DFT results

| Compound | Symmetry | Functional | Result |
|---|---|---|---|
| ZnAg3Zr4Bi4 | #107 | BEEF-vdW | unit cell volume (24 atoms) 592.8 Å³ |
| KBaCoO3 | #64 | PBE+U | unit cell volume 859.7 Å³; number of atoms in the cell 48 |
| Sc2Fe3CoSi4 | Pma2 | GGA-PBE | unit cell volume 261.4 Å³; number of formula units Z 2 |
| V2CAl | #166 | GGA-PBEsol | unit cell volume (hexagonal axes) 143.1 Å³; number of formula units Z 3; volume per atom 11.92 Å³ |
| Y2InGaSe | #8 | GGA-PBEsol | unit cell volume (Z = 2) 231.7 Å³ |
| WO3 | C2 | r2SCAN+rVV10 | unit cell volume (32 atoms) 414.7 Å³; volume per atom 12.96 Å³ |
| MgSbSe2Br | #12 | r²SCAN | unit cell volume 533.4 Å³; number of atoms in the cell 20 |
| HfV8MoW2 | #156 | GGA-PBEsol | unit cell volume 171.3 Å³; number of formula units Z 1 |